Simulation summary

MgRhIn4 [I4/mcm], (110) surface; DFT-r2SCAN (remark: on the first side of (110), next to Rh); r2SCAN activation energy for CH4 dissociation from the gas phase: 1.25 eV; r2SCAN transition-state energy for CH4 dissociation: 1.25 eV